Calculated properties

We ran PET-OMat-S (machine-learned potential) on Sc2ZrMg (Pmm2) and found that its cell volume V is 94.53 Å³ and its number of atoms in the cell is 4.
We ran PBEsol on IrBiP (P21/c, no. 14) and found that its volume of the unit cell (Z = 4) is 235.0 Å³.
We ran optPBE-vdW on NbWCo10 (P312, no. 149) and found that its cell volume V (Z = 1) is 140.5 Å³.
When Ba2SrHf2TiO9 (Cmmm) is calculated with PBEsol, the unit-cell volume (Z = 2) is 404.5 Å³.
We ran rSCAN on In3P2Sb (I-4m2) and found that its volume of the conventional unit cell is 342.3 Å³ and its number of formula units Z is 2.
When TlSbTe2 (R-3m, no. 166) is calculated with r2SCAN+rVV10, the conventional cell volume (hexagonal axes) is 399.5 Å³ and the number of formula units Z is 3.
We ran r2SCAN on BaScAgS2Se (Cmcm, no. 63) and found that its unit-cell volume is 576.6 Å³ and its number of atoms in the cell is 24.
We ran r2SCAN+rVV10 on Lu2HgS4 (P2/c, no. 13) and found that its unit-cell volume is 347.1 Å³ and its number of atoms in the cell is 14.
When rock-salt GeSe (Fm-3m, no. 225) is calculated with r2SCAN, the volume of the conventional unit cell (Z = 4) is 177.4 Å³.
We ran MACE-MPA-0 (machine-learned potential) on Ti2CSi (Pmm2) and found that its unit-cell volume is 53.53 Å³ and its number of formula units Z is 1.
When Pd2SnSb (P-6m2) is calculated with r2SCAN+rVV10, the conventional cell volume is 80.12 Å³ and the number of atoms in the cell is 4.
When Mn5AgGe4 (Pmm2, no. 25) is calculated with r2SCAN, the unit cell volume (Z = 1) is 156.5 Å³.